Task: estimate the r2SCAN result for Co2MnO5(OH) [Pnma].
Answer: net moment per formula unit 2.08 μB

Task: estimate the rMS-RPBEl result for Hf2MnRu [Fm-3m].
Answer: net magnetic moment 0.11 μB per formula unit

Task: estimate the r2SCAN result for LaCu2Ge2 [I4/mmm].
Answer: net magnetic moment per formula unit 0.00 μB

Q: What does r2SCAN give for Hf3Si [I-4]?
A: The magnetic moment is 0.00 μB/formula unit.

Q: What does r2SCAN give for Ba3Mo2O5I2 [I4/mmm]?
A: The total spin moment per formula unit is 0.00 μB.

Task: estimate the r2SCAN result for TaMoIr2Co4 [Cmmm] (remark: another spin order may be lower).
Answer: net magnetic moment per formula unit 2.33 μB

Q: What does r2SCAN give for ZnGa3ON3 [P1]?
A: The magnetic moment is 0.00 μB/formula unit.

Q: What does HSE06+D3 give for NH4Cu3W2S8 [R3m]?
A: The net moment is 0.00 μB per formula unit.

Task: estimate the r2SCAN result for Sc6HfSe8 [Fm-3m].
Answer: total magnetic moment 0.00 μB/formula unit

Task: estimate the PBEsol result for Nb3VO8 [C222] (remark: another spin order may be lower).
Answer: total magnetic moment 0.58 μB per formula unit

Task: estimate the r2SCAN+rVV10 result for Ti2SiTe6 [P-31m].
Answer: total spin moment per formula unit 0.00 μB

Q: What does r2SCAN give for Sr6IrPt2 [P-62m]?
A: The magnetic moment is 0.00 μB/formula unit.